Simulation summary

Calculations on rhombohedral SrCo2(AsO4)2 (space group No. 148) (300 K) with r²SCAN+U yield a percentage ratio of third-order to harmonic forces under classical thermal sampling of 16 and a tunnelling contribution as a percentage of thermal conductivity of 34. With r²SCAN+rVV10, we obtain for MgHgSn2As4 (space group I-4) (at 300 K) a percentage ratio of third-order to harmonic forces under classical thermal sampling of 19, a four-phonon percentage of the total scattering rate of heat-carrying phonons of 26 and a tunnelling contribution as a percentage of thermal conductivity of 3. With r2SCAN, we obtain for Sr2BN2Br (space group R-3m) (at 600 K) a percentage ratio of third-order to harmonic forces under classical thermal sampling of 25. With r2SCAN, we obtain for orthorhombic VS (vanadium(II) sulfide) (space group No. 63) (300 K) a percentage ratio of third-order to harmonic forces under classical thermal sampling of 16, a four-phonon percentage of the total scattering rate of heat-carrying phonons of 6 and a tunnelling contribution as a percentage of thermal conductivity of 1.